Ba₂In₆Sn in P3̄m1, No. 164 was studied in DFT (r2SCAN), where its optical reflectivity R at 450 nm equals 64 %, its optical reflectivity R at 550 nm equals 60 %, its optical reflectivity R at 633 nm equals 66 % and its optical reflectivity R at 650 nm equals 67 %.